Formula; Space group; Method; Vzz(Mn) [×10²¹ V/m²]; Mn quadrupolar asymmetry parameter ηQ; Magnitude of e²qQ/h at the Mn site [MHz]; Highest nuclear quadrupole resonance frequency of manganese [MHz]
MnPt15Zn4; P4/mmm; r2SCAN; -0.39; 0.00; 3.10; 0.931